When Zn2Mo3O8 (space group P63mc) is calculated with PBEsol, the unit-cell volume (26 atoms) is 283.4 Å³. We ran EAM (force field) on orthorhombic W5Ta6Ti (space group Immm, No. 71) and found that its unit-cell volume is 407.3 Å³ and its number of atoms in the cell is 24. When orthorhombic SiTeS (space group I2_12_12_1, No. 24) is calculated with PET-MAD-S 1.6 (machine-learned potential), the unit-cell volume is 339.6 Å³ and the number of atoms in the cell is 12. When rhombohedral AlScO3 (space group R-3, No. 148) is calculated with PBEsol, the unit-cell volume (hexagonal axes, Z = 6) is 300.9 Å³. When monoclinic VP2O7 (space group P2_1, No. 4) is calculated with MACE-MPA-0+D3(BJ) (machine-learned potential), the unit-cell volume is 258.6 Å³, the number of formula units Z is 2 and the volume per atom is 12.93 Å³. When trigonal TaBa5Sb3O15 (space group P3m1, No. 156) is calculated with PBEsol, the unit-cell volume (24 atoms) is 340.9 Å³. When cubic Pt4MgCa (space group F-43m, No. 216) is calculated with SevenNet-0 (machine-learned potential), the unit-cell volume is 440.2 Å³ and the number of formula units Z is 4. We ran B3LYP on monoclinic Tl2Te (space group C2/c, No. 15) (remark: it relaxed far from the starting structure) and found that its unit-cell volume (Z = 44) is 5383 Å³. We ran LAK on tetragonal TeSe (space group P4/mmm, No. 123) and found that its unit-cell volume is 57.10 Å³ and its number of formula units Z is 1. When rhombohedral Cd2AsCl (space group R3m, No. 160) is calculated with PBEsol, the unit-cell volume (hexagonal axes, Z = 3) is 345.4 Å³. We ran rVV10 on gamma′-GaSe (remark: doubtful: it relaxed to a cell whose proportions differ from the given one's by over 8%) and found that its unit-cell volume (hexagonal axes) is 309.2 Å³ and its number of atoms in the cell is 12. When tetragonal Tl2Mg4Sr (space group P4_2/mnm, No. 136) is calculated with r2SCAN, the unit-cell volume is 368.1 Å³, the number of atoms in the cell is 14 and the volume per atom is 26.29 Å³. When cubic Sr2Ge (space group Fm-3m, No. 225) is calculated with r2SCAN, the unit-cell volume (Z = 4) is 447.0 Å³. When tetragonal Al4Nb2La (space group I4/mmm, No. 139) is calculated with PET-MAD-S 1.6 (machine-learned potential), the unit-cell volume (Z = 2) is 269.7 Å³. When tetragonal MoK2Br5I (space group I4mm, No. 107) is calculated with PBEsol, the unit-cell volume is 569.7 Å³ and the number of formula units Z is 2. When orthorhombic NbTa5N10 (space group Amm2, No. 38) is calculated with r2SCAN, the unit-cell volume is 409.3 Å³, the number of formula units Z is 2 and the volume per atom is 12.79 Å³. When PdSi29N40 (space group P1) is calculated with r2SCAN, the unit-cell volume is 735.7 Å³ and the number of formula units Z is 1. When monoclinic Bi2BaO4 (space group C2/m, No. 12) is calculated with MACE-MPA-0+D3(BJ) (machine-learned potential), the unit-cell volume is 549.8 Å³, the number of formula units Z is 4 and the volume per atom is 19.64 Å³. When tetragonal Fe2EuAs2 (space group I4/mmm, No. 139) is calculated with MACE-MPA-0 (machine-learned potential), the unit-cell volume (10 atoms) is 166.1 Å³. When Nb2Ir6B (space group Fm-3m) is calculated with r2SCAN, the unit-cell volume is 508.7 Å³, the number of formula units Z is 4 and the volume per atom is 14.13 Å³. We ran GFN1-xTB (tight binding) on W3MoSe8 (space group Pmm2) and found that its unit-cell volume is 228.5 Å³ and its number of formula units Z is 1. We ran r2SCAN on orthorhombic MnHfAs (space group Pnma, No. 62) and found that its unit-cell volume (Z = 4) is 191.2 Å³. When monoclinic CaSF (space group C2/m, No. 12) is calculated with PBEsol (remark: doubtful: it relaxed to a cell whose proportions differ from the given one's by over 8%), the unit-cell volume is 207.1 Å³ and the number of formula units Z is 4. We ran r2SCAN on orthorhombic In4Se3 (space group Pnnm, No. 58) and found that its unit-cell volume is 800.0 Å³ and its number of atoms in the cell is 28. We ran LDA on hexagonal HfNbCGa (space group P6_3mc, No. 186) and found that its unit-cell volume (8 atoms) is 116.9 Å³. When orthorhombic AlZrHf2C4 (space group Pmmm, No. 47) is calculated with optPBE-vdW, the unit-cell volume is 98.38 Å³ and the number of formula units Z is 1. When tetragonal AlZn3La (space group I4mm, No. 107) is calculated with PET-OMat-S (machine-learned potential), the unit-cell volume is 201.5 Å³ and the number of atoms in the cell is 10. We ran PBEsol on tetragonal Ni6SbTe2 (space group I4mm, No. 107) and found that its unit-cell volume is 266.5 Å³ and its number of formula units Z is 2. We ran rev-vdW-DF2 on orthorhombic HgAgSr2 (space group Amm2, No. 38) and found that its unit-cell volume (8 atoms) is 260.2 Å³. We ran HISS on orthorhombic Sc4Sb3Se (space group Cmmm, No. 65) and found that its unit-cell volume is 383.4 Å³, its number of atoms in the cell is 16 and its volume per atom is 23.96 Å³. When rhombohedral Ta2Sc2C3N (space group R-3m, No. 166) is calculated with r2SCAN, the unit-cell volume (hexagonal axes, 24 atoms) is 275.0 Å³. We ran r2SCAN on orthorhombic Ca2BN (space group Pnma, No. 62) and found that its unit-cell volume is 285.8 Å³ and its number of atoms in the cell is 16.